Simulation summary

| Compound | Symmetry | System | Method | Remark | Result |
|---|---|---|---|---|---|
| YSbS3 | P2_1/m | mobile holes (h⁺) | r2SCAN with spin–orbit coupling | The undoped crystal's own electrons and holes change the coefficient by 10 μV/K or more up to 10¹⁸ per cm³ at 900 K, and the second set's often at heavier doping and lower temperature too. Those values hang on the gap, and on giving electrons and holes the same relaxation time. r2SCAN usually makes a gap too narrow. HSE06 gives these bands a gap of 1.36 eV | S (600 K, doping 1e+18 cm⁻³) 602 uV/K; S (600 K, doping 1e+19 cm⁻³) 406 uV/K; S (600 K, doping 1e+20 cm⁻³) 223 uV/K; S (600 K, doping 1e+21 cm⁻³) 73 uV/K |
| Cs2SiAs2 | Ibam | mobile holes (h⁺) | HSE06 with spin–orbit coupling | - | S (600 K, doping 1e+18 cm⁻³) 580 uV/K; S (600 K, doping 1e+19 cm⁻³) 383 uV/K; S (600 K, doping 1e+20 cm⁻³) 199 uV/K; S (600 K, doping 1e+21 cm⁻³) 66 uV/K |
| K-Mg-Sn compound K2Mg5Sn3 | I4/mmm | mobile holes (h⁺) | HSE06 with spin–orbit coupling | - | S (600 K, doping 1e+18 cm⁻³) -22 uV/K; S (600 K, doping 1e+19 cm⁻³) -21 uV/K; S (600 K, doping 1e+21 cm⁻³) 39 uV/K |
| rhombohedral BaTiO3 | R3m | holes | HSE06 with spin–orbit coupling | - | S (600 K, doping 1e+18 cm⁻³) 814 uV/K; S (600 K, doping 1e+19 cm⁻³) 616 uV/K; S (600 K, doping 1e+20 cm⁻³) 418 uV/K; S (600 K, doping 1e+21 cm⁻³) 222 uV/K |
| Sr4SnSe5 (strontium tin selenide) | I4 | mobile holes (h⁺) | r2SCAN with spin–orbit coupling | - | S (600 K, doping 1e+18 cm⁻³) 658 uV/K; S (600 K, doping 1e+19 cm⁻³) 460 uV/K; S (600 K, doping 1e+20 cm⁻³) 260 uV/K; S (600 K, doping 1e+21 cm⁻³) 47 uV/K |
| FeGeS | P2_1/c | CB electrons | r2SCAN with spin–orbit coupling | The undoped crystal's own electrons and holes change the coefficient by 10 μV/K or more up to 10¹⁹ per cm³ at 600 K and up to 10²⁰ at 900 K, and the second set's often at heavier doping and lower temperature too. Those values hang on the gap, and on giving electrons and holes the same relaxation time. r2SCAN usually makes a gap too narrow | S (600 K, doping 1e+18 cm⁻³) -251 uV/K; S (600 K, doping 1e+19 cm⁻³) -421 uV/K; S (600 K, doping 1e+20 cm⁻³) -320 uV/K; S (600 K, doping 1e+21 cm⁻³) -141 uV/K |
| niobium trisulfide-I | P-1 | mobile holes (h⁺) | HSE06 with spin–orbit coupling | - | S (600 K, doping 1e+18 cm⁻³) 743 uV/K; S (600 K, doping 1e+19 cm⁻³) 545 uV/K; S (600 K, doping 1e+20 cm⁻³) 347 uV/K; S (600 K, doping 1e+21 cm⁻³) 152 uV/K |
| Ba2P7Br | P2_1/m | mobile holes (h⁺) | r2SCAN with spin–orbit coupling | - | S (600 K, doping 1e+18 cm⁻³) 645 uV/K; S (600 K, doping 1e+19 cm⁻³) 447 uV/K; S (600 K, doping 1e+20 cm⁻³) 253 uV/K; S (600 K, doping 1e+21 cm⁻³) 78 uV/K |
| Ag3TaTe4 (silver tantalum telluride) | P-43m | mobile holes (h⁺) | HSE06 with spin–orbit coupling | - | S (600 K, doping 1e+18 cm⁻³) 575 uV/K; S (600 K, doping 1e+19 cm⁻³) 378 uV/K; S (600 K, doping 1e+20 cm⁻³) 198 uV/K; S (600 K, doping 1e+21 cm⁻³) 73 uV/K |
| Ca3Zr2O7 (calcium zirconium oxide) | Cmcm | mobile holes (h⁺) | r2SCAN with spin–orbit coupling | - | S (600 K, doping 1e+18 cm⁻³) 780 uV/K; S (600 K, doping 1e+19 cm⁻³) 582 uV/K; S (600 K, doping 1e+20 cm⁻³) 385 uV/K; S (600 K, doping 1e+21 cm⁻³) 197 uV/K |
| Ti3TeO8 | P1 | electrons | HSE06 with spin–orbit coupling | - | S (600 K, doping 1e+18 cm⁻³) -788 uV/K; S (600 K, doping 1e+19 cm⁻³) -590 uV/K; S (600 K, doping 1e+20 cm⁻³) -391 uV/K; S (600 K, doping 1e+21 cm⁻³) -195 uV/K |
| BaTa2O11P2 | R-3m | mobile holes (h⁺) | HSE06 with spin–orbit coupling | - | S (600 K, doping 1e+18 cm⁻³) 795 uV/K; S (600 K, doping 1e+19 cm⁻³) 597 uV/K; S (600 K, doping 1e+20 cm⁻³) 398 uV/K; S (600 K, doping 1e+21 cm⁻³) 198 uV/K |
| CaMg5Se6 | C2/m | electrons | HSE06 with spin–orbit coupling | - | S (600 K, doping 1e+18 cm⁻³) -531 uV/K; S (600 K, doping 1e+19 cm⁻³) -335 uV/K; S (600 K, doping 1e+20 cm⁻³) -160 uV/K; S (600 K, doping 1e+21 cm⁻³) -51 uV/K |
| C12H21N2NaS | P-1 | mobile holes (h⁺) | HSE06 with spin–orbit coupling | The holes are so heavy that they may hop rather than move in bands, which the calculation assumes | S (600 K, doping 1e+18 cm⁻³) 704 uV/K; S (600 K, doping 1e+19 cm⁻³) 505 uV/K; S (600 K, doping 1e+20 cm⁻³) 305 uV/K; S (600 K, doping 1e+21 cm⁻³) 90 uV/K |
| LiAlB14 (lithium aluminum boride) | Imma | mobile holes (h⁺) | r2SCAN with spin–orbit coupling | - | S (600 K, doping 1e+18 cm⁻³) 638 uV/K; S (600 K, doping 1e+19 cm⁻³) 441 uV/K; S (600 K, doping 1e+20 cm⁻³) 259 uV/K; S (600 K, doping 1e+21 cm⁻³) 114 uV/K |
| Ca5Al2P6 | Pbam | electrons | r2SCAN with spin–orbit coupling | The undoped crystal's own electrons and holes change the coefficient by 10 μV/K or more up to 10¹⁹ per cm³ at 900 K, and the second set's often at heavier doping and lower temperature too. Those values hang on the gap, and on giving electrons and holes the same relaxation time. r2SCAN usually makes a gap too narrow. HSE06 gives these bands a gap of 1.19 eV | S (600 K, doping 1e+18 cm⁻³) -564 uV/K; S (600 K, doping 1e+19 cm⁻³) -371 uV/K; S (600 K, doping 1e+20 cm⁻³) -184 uV/K; S (600 K, doping 1e+21 cm⁻³) -36 uV/K |
| potassium tetraperoxoniobate | I-42m | CB electrons | HSE06 with spin–orbit coupling | - | S (600 K, doping 1e+18 cm⁻³) -702 uV/K; S (600 K, doping 1e+19 cm⁻³) -504 uV/K; S (600 K, doping 1e+20 cm⁻³) -307 uV/K; S (600 K, doping 1e+21 cm⁻³) -122 uV/K |
| La3SnO6 (lanthanum tin oxide) | Cmc2_1 | mobile holes (h⁺) | HSE06 with spin–orbit coupling | - | S (600 K, doping 1e+18 cm⁻³) 1 uV/K; S (600 K, doping 1e+19 cm⁻³) 1 uV/K; S (600 K, doping 1e+20 cm⁻³) 6 uV/K; S (600 K, doping 1e+21 cm⁻³) -1 uV/K |
| W2SeS3 | P-6m2 | mobile holes (h⁺) | HSE06 with spin–orbit coupling | - | S (600 K, doping 1e+18 cm⁻³) 480 uV/K; S (600 K, doping 1e+19 cm⁻³) 282 uV/K; S (600 K, doping 1e+20 cm⁻³) 110 uV/K; S (600 K, doping 1e+21 cm⁻³) 54 uV/K |
| CaPtTeO6 | P312 | electrons | HSE06 with spin–orbit coupling | - | S (600 K, doping 1e+18 cm⁻³) -744 uV/K; S (600 K, doping 1e+19 cm⁻³) -546 uV/K; S (600 K, doping 1e+20 cm⁻³) -350 uV/K; S (600 K, doping 1e+21 cm⁻³) -171 uV/K |
| MgB12C2 | Imma | holes | HSE06 with spin–orbit coupling | - | S (600 K, doping 1e+18 cm⁻³) 666 uV/K; S (600 K, doping 1e+19 cm⁻³) 469 uV/K; S (600 K, doping 1e+20 cm⁻³) 284 uV/K; S (600 K, doping 1e+21 cm⁻³) 149 uV/K |
| LaAl3B4O12 | R32 | CB electrons | r2SCAN with spin–orbit coupling | The electrons are so heavy that they may hop rather than move in bands, which the calculation assumes | S (600 K, doping 1e+18 cm⁻³) -785 uV/K; S (600 K, doping 1e+19 cm⁻³) -586 uV/K; S (600 K, doping 1e+20 cm⁻³) -388 uV/K; S (600 K, doping 1e+21 cm⁻³) -188 uV/K |
| Zr2NiAs2 (zirconium nickel arsenide) | P6_3/mmc | mobile holes (h⁺) | HSE06 with spin–orbit coupling | - | S (600 K, doping 1e+18 cm⁻³) -25 uV/K; S (600 K, doping 1e+19 cm⁻³) -25 uV/K; S (600 K, doping 1e+20 cm⁻³) -23 uV/K |
| SrGe2O5 | C2/c | mobile holes (h⁺) | HSE06 with spin–orbit coupling | - | S (600 K, doping 1e+18 cm⁻³) 781 uV/K; S (600 K, doping 1e+19 cm⁻³) 582 uV/K; S (600 K, doping 1e+20 cm⁻³) 384 uV/K; S (600 K, doping 1e+21 cm⁻³) 187 uV/K |
| gallium(III) telluride | I4_1md | mobile holes (h⁺) | r2SCAN with spin–orbit coupling | The undoped crystal's own electrons and holes change the coefficient by 10 μV/K or more up to 10¹⁸ per cm³ at 900 K, and the second set's often at heavier doping and lower temperature too. Those values hang on the gap, and on giving electrons and holes the same relaxation time. r2SCAN usually makes a gap too narrow. HSE06 gives these bands a gap of 1.41 eV | S (600 K, doping 1e+18 cm⁻³) 512 uV/K; S (600 K, doping 1e+19 cm⁻³) 320 uV/K; S (600 K, doping 1e+20 cm⁻³) 164 uV/K; S (600 K, doping 1e+21 cm⁻³) 68 uV/K |
| Mg3MoO6 (magnesium molybdenum oxide) | R-3 | CB electrons | HSE06 with spin–orbit coupling | - | S (600 K, doping 1e+18 cm⁻³) -813 uV/K; S (600 K, doping 1e+19 cm⁻³) -615 uV/K; S (600 K, doping 1e+20 cm⁻³) -417 uV/K; S (600 K, doping 1e+21 cm⁻³) -221 uV/K |
| Ti-Fe-Co-Ga compound TiFeCoGa | F-43m | CB electrons | r2SCAN with spin–orbit coupling | The undoped crystal's own electrons and holes change the coefficient by 10 μV/K or more up to 10²⁰ per cm³ at 300 K, up to 10²¹ at 600 K and up to 10²¹ at 900 K, and the second set's often at heavier doping and lower temperature too. Those values, of which some even have their sign reversed, hang on the gap, and on giving electrons and holes the same relaxation time. HSE06 gives these bands a gap of 1.01 eV | S (600 K, doping 1e+18 cm⁻³) 28 uV/K; S (600 K, doping 1e+19 cm⁻³) 20 uV/K; S (600 K, doping 1e+20 cm⁻³) -66 uV/K; S (600 K, doping 1e+21 cm⁻³) -176 uV/K |
| Cr2Sr6Li2ON8 | P-1 | mobile holes (h⁺) | HSE06 with spin–orbit coupling | - | S (600 K, doping 1e+18 cm⁻³) 760 uV/K; S (600 K, doping 1e+19 cm⁻³) 562 uV/K; S (600 K, doping 1e+20 cm⁻³) 364 uV/K; S (600 K, doping 1e+21 cm⁻³) 168 uV/K |
| lithium hexafluoroaurate | R-3 | mobile holes (h⁺) | r2SCAN with spin–orbit coupling | The holes are so heavy that they may hop rather than move in bands, which the calculation assumes | S (600 K, doping 1e+18 cm⁻³) 850 uV/K; S (600 K, doping 1e+19 cm⁻³) 651 uV/K; S (600 K, doping 1e+20 cm⁻³) 453 uV/K; S (600 K, doping 1e+21 cm⁻³) 253 uV/K |
| In2Cu2SiS6 | Cc | mobile holes (h⁺) | r2SCAN with spin–orbit coupling | The undoped crystal's own electrons and holes change the coefficient by 10 μV/K or more up to 10¹⁸ per cm³ at 600 K and up to 10¹⁹ at 900 K, and the second set's often at heavier doping and lower temperature too. Those values, of which some even have their sign reversed, hang on the gap, and on giving electrons and holes the same relaxation time. r2SCAN usually makes a gap too narrow. HSE06 gives these bands a gap of 1.69 eV | S (600 K, doping 1e+18 cm⁻³) 706 uV/K; S (600 K, doping 1e+19 cm⁻³) 532 uV/K; S (600 K, doping 1e+20 cm⁻³) 337 uV/K; S (600 K, doping 1e+21 cm⁻³) 158 uV/K |
| Mg3CdTe4 (magnesium cadmium telluride) | P-4m2 | mobile holes (h⁺) | HSE06 with spin–orbit coupling | - | S (600 K, doping 1e+18 cm⁻³) 613 uV/K; S (600 K, doping 1e+19 cm⁻³) 415 uV/K; S (600 K, doping 1e+20 cm⁻³) 224 uV/K; S (600 K, doping 1e+21 cm⁻³) 80 uV/K |
| strontium stannate | Imma | mobile holes (h⁺) | HSE06 with spin–orbit coupling | - | S (600 K, doping 1e+18 cm⁻³) 778 uV/K; S (600 K, doping 1e+19 cm⁻³) 580 uV/K; S (600 K, doping 1e+20 cm⁻³) 382 uV/K; S (600 K, doping 1e+21 cm⁻³) 188 uV/K |